First-principles data

PBE+U run on Na4VF7 (space group No. 1) finished: conventional cell volume = 209.9 Å³, number of formula units Z = 1
GGA-PBEsol run on Ir2Ag3PtNi2Al8 (space group No. 38) finished: conventional cell volume (32 atoms) = 447.6 Å³
r²SCAN+rVV10 run on AlC (space group No. 166) finished: conventional cell volume (hexagonal axes) = 549.6 Å³, number of formula units Z = 24
r²SCAN+rVV10 run on Ba13B66 (space group No. 38) finished: conventional cell volume = 1904 Å³, number of atoms in the cell = 158
mBEEF run on ZrAl2 (zirconium dialuminide) (space group No. 191) finished: conventional cell volume (3 atoms) = 53.30 Å³
SevenNet-0 (machine-learned potential) run on LaTaO4 (space group Cmc21) finished: conventional cell volume (Z = 4) = 337.8 Å³
r²SCAN+rVV10 run on LaAuO (space group No. 62) finished: conventional cell volume (Z = 4) = 228.8 Å³
MACE-MPA-0 (a learned potential that was trained on PBE), at its own relaxed structure and not DFT's run on strontianite (SrCO3) (space group Pnma) finished: conventional cell volume (Z = 4) = 269.4 Å³